Formula  Space group  Theory  Result  measured
EuP₁₂Ru₄  Im3̄  DFT (r2SCAN)  Js 0.30 T; DOS spin polarization at EF 50 %  saturation moment per atom 0.35 μB (filled skutterudite, single crystal, 2 K, near saturation at 0.3 T)
Ti7Br16  P21/c  r²SCAN+U+rVV10  Js 0.074 T  -
Ni9Ga2Al  P4/mmm  DFT (r2SCAN)  Js 0.25 T; DOS spin polarization at EF -60 %  -
Br₆GaInU  P3̄1c  r²SCAN+U  Js 0.068 T  -
Tutton salt Tl₂Ni(SeO₄)₂·6H₂O  -  r²SCAN+U  Js 0.066 T  -
CuNi₁₅Zn₄  P4/mmm  DFT (r2SCAN)  Js 0.40 T; DOS spin polarization at EF -46 %  -
GaMn₄V₃  Pmmm  DFT (r2SCAN)  Js 0.45 T; DOS spin polarization at EF 29 %  -
AgIrSr₆  P3̄1c  DFT (r2SCAN)  Js 0.009 T; DOS spin polarization at EF 13 %  -
NiP₄V₃  Pm  DFT (r2SCAN)  Js 0.099 T; DOS spin polarization at EF -28 %  -
F₁₄K₅Ti₃  P4/mnc  r²SCAN+U  Js 0.10 T  -
Ba₅PdSr  Immm  DFT (r2SCAN)  Js 0.00 T; DOS spin polarization at EF 37 %  -
AlMn₃Ti₄  P4/mmm  DFT (r2SCAN)  Js 0.16 T; DOS spin polarization at EF -49 %  -
CaCo2Si  R-3m  DFT (r2SCAN)  Js 0.50 T; DOS spin polarization at EF 29 %  -
CuPtF6  Cc  DFT (r2SCAN)  Js 0.12 T  -
C₁₄H₁₂CuN₄O₄  C2/c  r²SCAN+rVV10  Js 0.034 T  -
BaCrCsF₆  Imma  r²SCAN+U  Js 0.21 T  -